Calculated properties

At the r2SCAN level, SrPdCuAl (R3m, No. 160) shows a bulk modulus B<sub>0</sub> of 61 GPa.
According to r2SCAN, K<sub>3</sub>BS<sub>3</sub>O<sub>12</sub> (Ibca, No. 73) has a ΔE<sub>hull</sub> of 0.0 meV/atom, an atomization energy per atom of 4.63 eV/atom and a theoretical density of 2.44 g/cc.